[PBEsol] tetragonal ordered Sn0.5Ge0.5Se2 (P-42c): unit cell volume = 338.4 Å³, number of atoms in the cell = 12
[r²SCAN+D3] BiCu3S3 (P212121): unit cell volume = 516.6 Å³, number of formula units Z = 4
[PBEsol] trigonal Cu3Mg3S4Te2 (P3m1): unit cell volume (Z = 1) = 262.2 Å³
[r²SCAN] rhombohedral Au4Ag2MgBa (R-3m): unit cell volume (hexagonal axes) = 530.4 Å³, number of atoms in the cell = 24, volume per atom = 22.10 Å³
[r²SCAN] cubic Ir2Mg2Lu3Dy5 (F-43m): unit cell volume = 2511 Å³, number of formula units Z = 8
[PBEsol] MgS2 (Pa-3): unit cell volume = 223.2 Å³, number of formula units Z = 4
[PBEsol] L12 Ni3Al: unit cell volume (4 atoms) = 43.54 Å³
[LDA] monoclinic GeSi3 (Cm): unit cell volume = 333.9 Å³, number of formula units Z = 4
[PET-OMat-S (machine-learned potential)] rhombohedral Zr2Si3C2Ge3 (R3m): unit cell volume (hexagonal axes) = 534.7 Å³, number of formula units Z = 3, volume per atom = 17.82 Å³
[r²SCAN+rVV10] cubic AlPt2Li (Fm-3m): unit cell volume (Z = 4) = 210.2 Å³, volume per atom = 13.14 Å³
[r²SCAN] orthorhombic Ir2Zr3Y (Pmc2_1): unit cell volume (12 atoms) = 256.6 Å³
[r²SCAN] monoclinic Mg4Li3NaSb4O16 (C2): unit cell volume = 1288 Å³, number of formula units Z = 4, volume per atom = 11.50 Å³
[optB88-vdW] ilmenite CdTiO3 (R-3): unit cell volume (hexagonal axes) = 364.1 Å³, number of formula units Z = 6, volume per atom = 12.14 Å³
[r²SCAN+rVV10] trigonal Zn3La2P4 (P-3m1): unit cell volume (Z = 6) = 1180 Å³
[r²SCAN] hexagonal Os4ZrY (P6_3mc): unit cell volume (12 atoms) = 207.5 Å³
[r²SCAN+rVV10] zinc-blende ZnS (F-43m): unit cell volume = 154.7 Å³, number of atoms in the cell = 8
[HSE06] cubic CaSrCs2I6 (Fm-3m): unit cell volume = 2022 Å³, number of formula units Z = 4
[MACE-MPA-0 (machine-learned potential)] K2Na2ZrS3Se (Cm) (remark: doubtful: the cells may differ in a second way, such as a distortion that only some of them made, so their differences needn't come from the stated change): unit cell volume (Z = 2) = 626.5 Å³, volume per atom = 34.81 Å³
[r²SCAN] monoclinic TaYb3O6 (C2/m): unit cell volume = 265.0 Å³, number of atoms in the cell = 20
[r²SCAN] tetragonal HgRbS (I4/mmm): unit cell volume = 501.6 Å³, number of formula units Z = 4
[rev-vdW-DF2] tetragonal Hf2ZrPb3O9 (P4mm): unit cell volume (Z = 1) = 215.6 Å³
[PBEsol] trigonal NiRh5 (P-3m1): unit cell volume = 78.44 Å³, number of formula units Z = 1
[LDA] monoclinic Al2Ti6PN (C2/m): unit cell volume (Z = 2) = 290.1 Å³, volume per atom = 14.51 Å³
[r²SCAN+D3(BJ)] tetragonal Hf4N3 (I4/mmm): unit cell volume = 183.5 Å³, number of formula units Z = 2